* AgGa4PdY2 (Amm2, no. 38): r²SCAN N(EF) 0.26 per eV per atom
* Na4Se4Sn (P-421c, no. 114): r²SCAN and r²SCAN+rVV10 (remark: signs depend on the cell's orientation) r41 Pockels coefficient -2.49 pm/V, r63 Pockels coefficient -1.96 pm/V
* GeHgSe (Pmn21, no. 31), holes in the valence band: r²SCAN + SOC (remark: The undoped crystal's own electrons and holes change the coefficient by 10 μV/K or more up to 10¹⁹ per cm³ at 600 K and up to 10²⁰ at 900 K, and the second set's often at heavier doping and lower temperature too. Those values, of which some even have their sign reversed, hang on the gap, and on giving electrons and holes the same relaxation time. r2SCAN usually makes a gap too narrow. HSE06 gives these bands a gap of 0.45 eV) absolute Seebeck coefficient S(T = 900 K) at doping level N = 1e+18 cm⁻³ -91 μV/K, absolute Seebeck coefficient S(T = 900 K) at doping level N = 1e+19 cm⁻³ 48 μV/K, absolute Seebeck coefficient S(T = 900 K) at doping level N = 1e+20 cm⁻³ 273 μV/K, absolute Seebeck coefficient S(T = 900 K) at doping level N = 1e+21 cm⁻³ 123 μV/K
* AgCl6KTh (P-31c, no. 163): r²SCAN+rVV10 electron effective mass mn* (density of states) 39 mₑ, effective conduction band density of states (300 K) 6.2e+21 cm⁻³, gap to the next-higher conduction band 0.00 eV, hole mass 43 mₑ, m*_DOS,h 23 mₑ, 300 K effective density of valence-band states NV 2.8e+21 cm⁻³
* S3Y2 (R-3c, no. 167): r²SCAN+rVV10 electron effective mass mn* (density of states) 3.5 mₑ, effective conduction band density of states (300 K) 1.7e+20 cm⁻³, gap to the next-higher conduction band 0.00 eV, hole mass 1.5 mₑ, m*_DOS,h 1.4 mₑ, 300 K effective density of valence-band states NV 4.1e+19 cm⁻³
* Cu2ZrSeS2 (C2/m), holes: r²SCAN + SOC (remark: The undoped crystal's own electrons and holes change the coefficient by 10 μV/K or more up to 10¹⁸ per cm³ at 600 K and up to 10¹⁹ at 900 K, and the second set's often at heavier doping and lower temperature too. Those values hang on the gap, and on giving electrons and holes the same relaxation time. r2SCAN usually makes a gap too narrow. HSE06 gives these bands a gap of 1.23 eV) (S²σ/τ)_max at room temperature subject to abs(S) ≥ 100 μV/K 4.8 ×10¹⁰ W/(m K² s)
* ordered K2LiAl0.5Ga0.5P2 (I222, no. 23), biaxially strained by -0.75% in the (001) plane: HSE06 lattice parameter along the a axis 6.081 Å, lattice parameter b 6.083 Å, unit cell dimension c 14.87 Å, crystallographic density Dx 2.360 g cm⁻³, mean nearest-neighbor separation 2.731 Å, smallest first-neighbour distance of gallium 2.435 Å
* Al2CaO4 (Pmmn, no. 59): r²SCAN magnetic moment 0.00 Bohr magnetons per atom
* C16H28N2O16S2 (P-1, no. 2): r²SCAN+rVV10 NN H–O separation 0.97 Å, NN H–N separation 1.03 Å, NN C–H separation 1.08 Å, NN C–O separation 1.24 Å, smallest carbon–carbon separation d_min 1.38 Å, NN O–S separation 1.46 Å
* Cu2Se4SiZn (I-42m, no. 121): r²SCAN + SOC (remark: The undoped crystal's own electrons and holes change the coefficient by 10 μV/K or more up to 10¹⁸ per cm³ at 900 K, and the second set's often at heavier doping and lower temperature too. Those values hang on the gap, and on giving electrons and holes the same relaxation time. r2SCAN usually makes a gap too narrow. HSE06 gives these bands a gap of 1.50 eV) undoped electrical conductivity over relaxation time along the a axis at 600 K 0.0025 ×10¹⁸ per Ω m s, undoped electrical conductivity over relaxation time along the a axis at 900 K 0.061 ×10¹⁸ per Ω m s, σcc/τ at zero doping and T = 600 K 0.0022 ×10¹⁸ per Ω m s, σcc/τ at zero doping and T = 900 K 0.053 ×10¹⁸ per Ω m s
* Fe5Pt4Rh (Pmmm, no. 47): r²SCAN worst-axis ρ0λ 38.5 ×10⁻¹⁶ Ω m²
* amorphous Al3O3N, C on N's site: HSE06 (remark: this method missed its lab check in oxides; a learned potential made the glass; often inside a band) spread (1σ) across sites of the vertical defect level above Ev for charge +1 to +2 0.33 eV
* Pd4SnTi (C2/m, no. 12): r²SCAN principal EFG component Vzz at the Ti site 2.00 ×10²¹ V/m², Ti quadrupolar asymmetry parameter ηQ 0.66, Ti NQCC (absolute value) 11.9 MHz, position of the highest-frequency peak in the titanium NQR spectrum 2.44 MHz, principal EFG component Vzz at the Sn site -8.21 ×10²¹ V/m², Sn quadrupolar asymmetry parameter ηQ 0.54
* Ag2BaS3SeSi (P1, no. 1): r²SCAN (remark: signs depend on the cell's orientation) bare electronic contribution to r43 0.71 pm/V, bare electronic contribution to r53 0.42 pm/V, bare electronic contribution to r11 -1.18 pm/V, bare electronic contribution to r22 -0.74 pm/V, bare electronic contribution to r62 0.34 pm/V, bare electronic contribution to r32 0.65 pm/V
* Ga8BiAs7 (F-43m): r²SCAN r2SCAN phonon thermal conductivity in the a direction at room temperature from Boltzmann transport theory 18.41 W m⁻¹ K⁻¹, b-axis lattice thermal conductivity at room temperature from the Boltzmann transport equation with r2SCAN 18.41 W m⁻¹ K⁻¹, lattice thermal conductivity κL in the c direction at room temperature from the phonon BTE with the r2SCAN functional 18.41 W m⁻¹ K⁻¹, MFP below which phonons contribute 50% of κ_lat at room temperature (r²SCAN, BTE) 112.7 nm, r2SCAN-BTE orientationally averaged lattice thermal conductivity at room temperature in the isotopically pure limit 18.65 W m⁻¹ K⁻¹, four-phonon contribution to the total scattering rate of heat-carrying phonons at room temperature (r2SCAN) 9.4 %
* double perovskite Ba2NiO6W, at T = 600 K: r²SCAN+U phonon frequency at 50% of cumulative κ_lat (grain size 100 nm) 81 cm-1, phonon frequency at 90% of cumulative κ_lat (grain size 100 nm) 397 cm-1
* IrLiS2 (P-3m1, no. 164): PBEsol incompressibility 80 GPa
* La2ZnNiO6 (R-3): r²SCAN, harmonic r²SCAN maximum phonon frequency ω_max 675 cm-1, r2SCAN frequency of the softest cell-doubling mode (imaginary shown as negative) 69 cm-1, r2SCAN first phonon gap ω_top/ω_bottom (no gap = 1) 1.03, volumetric heat capacity at 298 K in the harmonic approximation (r2SCAN) 2.894 MJ/(m³·K)
* CCo2 (Pnnm, no. 58): PBEsol electronic density of states near the Fermi level (within about 0.2 eV) 0.933 states/eV per atom
* ZrMoGa (Imma): r²SCAN spectral width of the indefinite-permittivity range 0.00 eV, average interband ε₂ between 800 and 2500 nm 36
* Te (10-10) covered by NiS (11-20): r²SCAN+rVV10 minimum distance across the interface d_min 2.52 Å, interface dipole Δ 0.67 eV
* single-layer MoS2/Bi (0001): r²SCAN+rVV10 unrelaxed separation energy per unit area 0.300 J m-2, monolayer–substrate separation 3.19 Å, work function Φ of the contact 4.25 eV, change in E_vac after adding the 2D layer 0.197 eV
* B6CrInO18Sr6 (R-3, no. 148): r²SCAN+U occupation n_2p per B atom 1.0, normalized first moment of the occupied B 2p projected density of states about the VBM -4.61 eV, occupation n_2p per O atom 5.1, normalized first moment of the occupied O 2p projected density of states about the VBM -2.91 eV
* C6H6O2S (P21/c, no. 14): r²SCAN+rVV10 calculated band gap Eg 2.30 eV
* C7H11N3O (P21/m, no. 11): r²SCAN+rVV10 principal EFG component Vzz at the O site 11.1 ×10²¹ V/m², O quadrupolar asymmetry parameter ηQ 0.06, O NQCC (absolute value) 6.84 MHz, position of the highest-frequency peak in the oxygen NQR spectrum 2.05 MHz
* InSc3Zn2 (P4/mmm, no. 123): PBEsol (remark: without LO-TO splitting) highest optical phonon frequency at Γ 220 cm-1
* Ce2NaO6Ta (P21/c, no. 14): HSE06 calculated band gap Eg 3.53 eV
* AgI8Mn3 (C2/m, no. 12): r²SCAN+U+rVV10 silver 4d density of states at the Fermi energy per eV per silver atom 0.61, manganese 3d density of states at the Fermi energy per eV per manganese atom 0.034, iodine 5p density of states at the Fermi energy per eV per iodine atom 0.45
* (120) GeLa2MgO6 surface (Fdd2, no. 43): r²SCAN E_surf 1.35 J m-2
* Co (0001) on top of Pd-terminated PdCoO2 (0001) (delafossite type): r²SCAN+rVV10 W_sep 4.56 J m-2, work of adhesion Wad (at most 2γ_metal) 4.56 J m-2, angle of contact 38 deg, equilibrium interfacial distance d0 2.16 Å
* Ag2AlCr2S6 (C2/m, no. 12): r²SCAN volume per atom 20.3 Å^3/atom
* Ba2BiO4 (P1), electrons: HSE06 + SOC absolute Seebeck coefficient S(T = 900 K) at doping level N = 1e+18 cm⁻³ -185 μV/K, absolute Seebeck coefficient S(T = 900 K) at doping level N = 1e+19 cm⁻³ -366 μV/K, absolute Seebeck coefficient S(T = 900 K) at doping level N = 1e+20 cm⁻³ -252 μV/K, absolute Seebeck coefficient S(T = 900 K) at doping level N = 1e+21 cm⁻³ -71 μV/K